At the HSE06 level, the point defect Mg_{Hf} in amorphous Al₂HfO₅ (site-averaged) (remark: this method missed its lab check; a learned potential made the glass; only 1 of 6 sites gave a value) shows a vertical transition level (-2 → -1) relative to the valence band maximum of 0.33 eV and a vertical (Franck–Condon) -2 → -1 transition level below the CBM of 5.18 eV.
At the r2SCAN level, SrAg₂S₂ (space group P3̄m1, #164) shows a magnetization M of 0.00 μB per atom.
At the r2SCAN level, Ho10Mn13C18 (space group I-43m) (remark: metallic, and in good metals electrons carry most of the heat) shows a ratio of bulk modulus to shear modulus of 1.45, a speed of sound (longitudinal) of 5.84 km s⁻¹, a transverse speed of sound of 3.50 km s⁻¹, a Debye velocity of 3.88 km s⁻¹, a Debye temperature θD of 496 K and a minimum lattice thermal conductivity of 1.3 W/m-K.
According to r2SCAN+rVV10, PdSiSe3 (space group C2/m) (+1% uniaxial strain along [100]) has an average volume per atom of 24.1 Å3/atom.
According to PET-OMat-S (machine-learned potential), NiIrCo2 (space group F222) has an average volume per atom of 11.9 Å3/atom.
At the SCAN level, tetragonal lanthanum oxychloride shows a formation energy of -3.56 eV atom⁻¹. When it is measured, the formation enthalpy is -1011 kJ/mol.
According to r2SCAN, ScMn₃C₂ (space group Amm2, #38) has a Sc atomic magnetic moment μ(Sc) of -0.20 Bohr magnetons.
According to r2SCAN, LaNiGe₂ (space group Cmcm, #63) has a Tc (μ* = 0.10) of 0.70 K and a Tc (μ* = 0.16) of 0.00 K.
According to r2SCAN+U, BaCu2V2O8 (space group P-1) has a Ba 5p orbital occupancy per atom of 5.9, an occupied Ba 5p band center relative to the valence band maximum of -10.70 eV, a Cu 3d orbital occupancy per atom of 9.1, an occupied Cu 3d band center relative to the valence band maximum of -3.30 eV, a V 3d orbital occupancy per atom of 3.0 and an occupied V 3d band center relative to the valence band maximum of -3.33 eV.
According to r2SCAN, Ti4NbPt5 (space group P4/mmm) has a reflectivity at 450 nm of 50 %, a reflectivity at 550 nm of 57 %, a reflectivity at 633 nm of 61 % and a reflectivity at 650 nm of 62 %.
According to PBEsol, Nb₄AsP₃ (space group C2, #5) (under biaxial strain of -0.75% in the (001) plane) (remark: without LO-TO splitting) has a highest phonon wavenumber at q = 0 (without LO–TO splitting) of 414 cm^-1.
At the r2SCAN+rVV10 level, C₈H₁₃CdCl₂N₅O₄ (space group P1̄, #2) shows a ratio of bulk modulus to shear modulus of 2.86, a speed of sound (longitudinal) of 3.88 km s⁻¹, a transverse speed of sound of 1.90 km s⁻¹, a Debye velocity of 2.13 km s⁻¹, a Debye temperature θD of 295 K and a minimum lattice thermal conductivity of 0.92 W/m-K.
At the r2SCAN level, a dilute Mo solute in Mg2CoIr5B2 (space group P4/mbm) (remark: it replaces Co; with a chemical potential of -0.34 eV for the replaced atom) shows a solution energy relative to the elemental solute of -0.62 eV.
At the r2SCAN level, MgMnSe2 (space group R-3m) shows a magnetization M of 0.00 μB per atom.
According to r2SCAN, Ti2MnPd9 (space group P4/mmm) has a saturation magnetic polarisation Js of 0.29 T and a spin polarization of the density of states at the Fermi level of -4 %.
At the r2SCAN level, CuAsTe (space group Pnma, #62) shows a centroid of the phonon DOS of 138 cm^-1, a Debye temperature from the mean lattice vibrational frequency of 264 K, a largest gap in the phonon spectrum of 0 cm^-1, an energy of zero-point lattice vibrations of 25.6 meV atom⁻¹ and a gravimetric heat capacity at constant volume (298 K) of 0.269 kJ/(kg K).